Computed values

When TiICl2 [Amm2] is calculated with r2SCAN+U+rVV10 shifted to the HSE06 gap, the theoretical energy difference ΔE (absorption onset minus band gap) is 0.05 eV, the direct absorption edge (α = 10 μm⁻¹) is 2.94 eV, the direct contribution to the absorption coefficient at 589 nm is 0.00 per μm and the ideal solar cell efficiency for a 0.5 μm thick absorber with direct absorption only is 11.9 %.

We ran HSE06 hybrid DFT on Fe1 Pd1 S2 [P-6m2] (-2% uniaxial strain along [0001]) and found that its magnetic moment is 0.69 Bohr magnetons per atom.

We ran r2SCAN meta-GGA on Hf1 Ni1 Si3 [Cmmm] and found that its stiffness matrix element C11 is 257 GPa, its stiffness matrix element C12 is 113 GPa, its stiffness matrix element C13 is 80.0 GPa, its stiffness matrix element C22 is 375 GPa, its stiffness matrix element C23 is 101 GPa and its stiffness matrix element C33 is 258 GPa.

When As5 Ga4 In1 [I-4] is calculated with DFT (PBEsol) (remark: doubtful: the gap is so narrow that the bands may be inverted), the harmonic mean of the directional hole effective masses is 0.041 m₀.